Computed values

r2SCAN meta-GGA gives Nb7Ru (I4/mmm, no. 139) a volume-normalised absorption cross-section of a small spherical particle in water over 400–700 nm of 11 μm²/μm³ and a volume-normalised absorption cross-section of a small spherical particle in water over 700–1350 nm of 3.4 μm²/μm³.